According to r²SCAN, beta-potassium silanide (KSiH3) has a lattice vibrational entropy at 50 K of 11.5 J/(mol K), a lattice vibrational entropy at 100 K of 34.5 J/(mol K), a lattice vibrational entropy at 200 K of 69.5 J/(mol K), a lattice vibrational entropy at 298 K of 96.0 J/(mol K), a lattice vibrational entropy at 600 K of 153.5 J/(mol K) and a lattice vibrational entropy at 1000 K of 205.5 J/(mol K).
At the r²SCAN level, hafnium carbide (Hf4C3) (#166) shows a lattice vibrational entropy at 50 K of 11.2 J/(mol K), a lattice vibrational entropy at 100 K of 46.2 J/(mol K), a lattice vibrational entropy at 200 K of 109.9 J/(mol K), a lattice vibrational entropy at 298 K of 159.6 J/(mol K), a lattice vibrational entropy at 600 K of 266.0 J/(mol K) and a lattice vibrational entropy at 1000 K of 351.4 J/(mol K).
According to r²SCAN, Heusler Fe2TiSn (#225) has a lattice vibrational entropy at 50 K of 6.8 J/(mol K), a lattice vibrational entropy at 100 K of 32.0 J/(mol K), a lattice vibrational entropy at 200 K of 81.6 J/(mol K), a lattice vibrational entropy at 298 K of 117.2 J/(mol K), a lattice vibrational entropy at 600 K of 184.4 J/(mol K) and a lattice vibrational entropy at 1000 K of 234.4 J/(mol K).
At the r²SCAN level, Nd2MoO6 (I41/acd) shows a lattice vibrational entropy at 50 K of 17.1 J/(mol K), a lattice vibrational entropy at 100 K of 56.7 J/(mol K), a lattice vibrational entropy at 200 K of 134.1 J/(mol K), a lattice vibrational entropy at 298 K of 198.0 J/(mol K), a lattice vibrational entropy at 600 K of 333.0 J/(mol K) and a lattice vibrational entropy at 1000 K of 441.9 J/(mol K).
According to r2SCAN+U, CoAl3O6 (R3) has a lattice vibrational entropy at 50 K of 1 J/(mol K), a lattice vibrational entropy at 100 K of 10 J/(mol K), a lattice vibrational entropy at 200 K of 52 J/(mol K), a lattice vibrational entropy at 298 K of 105 J/(mol K), a lattice vibrational entropy at 600 K of 240 J/(mol K) and a lattice vibrational entropy at 1000 K of 358 J/(mol K).
According to r²SCAN, palladium germanide (Pd25Ge9) (#147) has a lattice vibrational entropy at 50 K of 170 J/(mol K), a lattice vibrational entropy at 100 K of 496 J/(mol K), a lattice vibrational entropy at 200 K of 983 J/(mol K), a lattice vibrational entropy at 298 K of 1302 J/(mol K), a lattice vibrational entropy at 600 K of 1880 J/(mol K) and a lattice vibrational entropy at 1000 K of 2312 J/(mol K).
At the r2SCAN+rVV10 level, strontium zinc chloride (SrZnCl4) (#88) shows a lattice vibrational entropy at 50 K of 29.4 J/(mol K), a lattice vibrational entropy at 100 K of 83.4 J/(mol K), a lattice vibrational entropy at 200 K of 165.0 J/(mol K), a lattice vibrational entropy at 298 K of 220.2 J/(mol K), a lattice vibrational entropy at 600 K of 321.6 J/(mol K) and a lattice vibrational entropy at 1000 K of 397.2 J/(mol K).
At the r²SCAN level, Ag2MgGeO4 (I-4) shows a lattice vibrational entropy at 50 K of 38.4 J/(mol K), a lattice vibrational entropy at 100 K of 84.8 J/(mol K), a lattice vibrational entropy at 200 K of 159.2 J/(mol K), a lattice vibrational entropy at 298 K of 217.6 J/(mol K), a lattice vibrational entropy at 600 K of 338.4 J/(mol K) and a lattice vibrational entropy at 1000 K of 436.0 J/(mol K).